Calculated properties

We ran r²SCAN+U on Zn3V2Si4O14 (C2/c) and found that its calculated energy band gap is 1.54 eV.

We ran vdW-DF3-opt2 on BaSrHfS4 (Cmmm) (ε_biax = +0.5% in the (001) plane) (remark: doubtful) and found that its directional harmonic mean hole mass ⟨1/m_h*⟩⁻¹ is 0.848 m0.

When Mn6ZnGe (P-6m2) is calculated with BEEF-vdW, the density of states within about 0.2 eV of the Fermi energy is 1.401 states/eV per atom, the DOS spin polarization near E_F is 46.16 % and the largest atomic spin magnetic moment is 1.361 μ_B.

We ran r²SCAN+U on Tl2MgNp3O12 (P-1) and found that its distance to the convex hull is 98 meV per atom and its ρ_calc is 6.96 g/cm^3.

When SnH6C2P2O6 (R-3) is calculated with HSE06 hybrid DFT, the calculated energy band gap is 6.55 eV.

We ran r2SCAN meta-GGA on PaO2F (P3m1) and found that its protactinium electric field gradient (V_zz) is -17.9 ×10²¹ V/m², its Pa-site field-gradient asymmetry parameter is 0.00, its fluorine electric field gradient (V_zz) is -2.32 ×10²¹ V/m² and its F-site field-gradient asymmetry parameter is 0.00.

We ran r²SCAN+U on LaMnF5 (C2/c) and found that its specific heat c_v at 298 K is 0.540 J/g·K.

When a neutral vacancy on the N sublattice (VN) in hexagonal antiperovskite Ba3SbN (N-rich conditions) is calculated with r²SCAN+rVV10, the defect formation enthalpy ΔH_f is 2.84 eV.

When Sc on the Si site (ScSi) in sinoite (Si2ON2) (in the growth regime where the defect forms most readily) is calculated with r²SCAN with HSE06 band edges (remark: further charges may be stable), the ΔH_f (E_F = E_VBM + E_g/2) is 2.49 eV.

When TiNbMo6 (Amm2) is calculated with PET-OMAD-S (machine-learned potential) (remark: without LO-TO splitting), the top zone-centre optical mode is 283 cm^-1.

When the (110) surface of Cr2GeS4 (Fd-3m) (outermost layer a half layer of Cr, subsurface S) is calculated with r2SCAN meta-GGA, the atom-projected moment m of the Cr atoms closest to the surface is 3.21 μ_B.

We ran optB88-vdW on Ti4Ta4SiGe3 (Amm2) (ε_biax = -2.4% in the (100) plane) and found that its density of states within about 0.4 eV of the Fermi energy is 0.592 states/eV per atom.

We ran r2SCAN meta-GGA on FrK2TaO4 (I-42m) and found that its lowest ω_opt(Γ) (< 0 if imaginary) is 54.56 cm^-1.

We ran r²SCAN with HSE06 band edges on a vacancy on the O sublattice (VO) in ilmenite-type ZnSnO3 (in the growth regime where the defect forms most readily) (remark: further charges may be stable) and found that its formation energy at the VBM for charge state +2 is -3.68 eV, its formation energy at the VBM for charge state +1 is -1.18 eV and its formation energy at the VBM for charge state 0 is 1.37 eV.

When W15Te6Se10S14 (Cm) is calculated with HSE06+D3, the calculated minimum vertical gap between the valence and conduction bands is 1.59 eV, the calculated band-gap energy (incl. SOC) is 0.89 eV, the ρ_calc is 9.28 g/cm^3 and the formation energy ΔE_cp relative to the most competing phases is 16 meV per atom.

When NbAsTe (Immm) is calculated with HSE06 hybrid DFT, the calculated band-gap energy (incl. SOC) is 0.00 eV.

When La3Lu5Pd4 (Pmm2) is calculated with r2SCAN meta-GGA (remark: the magnetic order is undecided), the magnetic moment per atom is 0.05 μB/atom.

When AgSbTe3 (R-3m) is calculated with r²SCAN+rVV10, the bulk modulus B is 44 GPa.

We ran r2SCAN meta-GGA on Au3Zn2Al2 (C2/m) and found that its gold 5d occupation number per atom is 9.7, its Au 5d-band center vs. E_F (occupied states) is -5.72 eV, its zinc 3d occupation number per atom is 10, its Zn 3d-band center vs. E_F (occupied states) is -7.91 eV, its aluminum 3p occupation number per atom is 2.5 and its Al 3p-band center vs. E_F (occupied states) is -4.19 eV.

We ran r2SCAN meta-GGA on CuCo3Pd2Se8 (R3m) and found that its Co quadrupolar coupling constant C_Q (absolute value) is 22.7 MHz and its highest NQR transition frequency for Co is 4.81 MHz.

We ran DFT (PBEsol) on Ti4InN2S (P-6m2) and found that its stiffness matrix element C33 is 309.1 GPa, its stiffness matrix element C44 is 121.5 GPa, its ν (Hill average) is 0.230, its speed of sound (longitudinal, polycrystalline) is 7.363 km/s, its speed of sound (shear waves, polycrystal) is 4.362 km/s and its Debye temperature derived from elastic moduli is 613.1 K.

We ran r²SCAN+rVV10 on MnGeS4 (C2/m) (remark: without LO-TO splitting) and found that its top zone-centre optical mode is 386 cm^-1.

We ran HSE06 hybrid DFT on Cu3CrF8 (C2) and found that its calculated energy band gap is 0.07 eV.

When Pd3PtCu12 (P4/mmm) is calculated with r2SCAN meta-GGA, the avg. Bader vol. (Pd) is 15.6 Å^3, the avg. Bader vol. (Pt) is 17.6 Å^3 and the avg. Bader vol. (Cu) is 11.2 Å^3.

When NbZn6Sn (P4/mmm) (using the NbPd6Sn cell parameters) is calculated with HSE06 hybrid DFT, the density of states within about 0.2 eV of the Fermi energy is 0.302 states/eV per atom.

We ran r²SCAN with HSE06 band edges on Ge(110) contacted by Zr3Cu4Si2 (remark: this method failed its lab check) and found that its n-type Schottky barrier is 0.50 eV and its p-type Schottky barrier is 0.15 eV.

We ran r²SCAN+rVV10 on Tl2PoCl6 (P21/c) and found that its average net Bader charge per Tl atom is 0.79 e, its average net Bader charge per Po atom is 1.99 e and its average net Bader charge per Cl atom is -0.60 e.

We ran r2SCAN meta-GGA on AuGa (Cmcm) and found that its interband imaginary permittivity ε″ at 0.5 eV is 25, its interband imaginary permittivity ε″ at 0.75 eV is 29, its interband imaginary permittivity ε″ at 1 eV is 27, its interband imaginary permittivity ε″ at 1.25 eV is 25, its interband imaginary permittivity ε″ at 1.5 eV is 22 and its interband imaginary permittivity ε″ at 2 eV is 21.

When C10H8F3LiN4O (P-1) is calculated with r²SCAN+rVV10, the carbon 2p occupation number per atom is 2.5, the band center ε_2p − E_VBM of occupied C states is -4.69 eV, the oxygen 2p occupation number per atom is 4.4, the band center ε_2p − E_VBM of occupied O states is -3.16 eV, the nitrogen 2p occupation number per atom is 3.6 and the band center ε_2p − E_VBM of occupied N states is -3.30 eV.

We ran r2SCAN meta-GGA on Y3BiO7 (Cmcm) and found that its mean onsite force constant of the yttrium atoms is 197 N/m, its mean onsite force constant of the bismuth atoms is 525 N/m and its mean onsite force constant of the oxygen atoms is 175 N/m.

We ran r²SCAN+rVV10 on MgGa2Te4 (I-4) and found that its ρ_calc is 5.01 g/cm^3, its formation energy ΔE_cp relative to the most competing phases is -5 meV per atom and its E_coh is 3.13 eV per atom.

When Ru5Pt3 (Amm2) is calculated with DFT (PBEsol), the lowest ω_opt(Γ) (< 0 if imaginary) is 87.12 cm^-1, the electron-phonon coupling parameter is 0.569 and the 300 K electron mean free path is 3.353 nm.